crystal, symmetry, system, functional, result
orthorhombic Y₇Ru₂Te₂, Imm2, "(010) surface, half a layer of YTe₂ termination above Y", DFT (r2SCAN), site-projected magnetic moment of the outermost Y atoms 0.23 μ_B
eta carbide (Fe₂C), -, "(110) surface, Fe termination above Fe and 2 C", DFT (r2SCAN), site-projected magnetic moment of the outermost Fe atoms 2.31 μ_B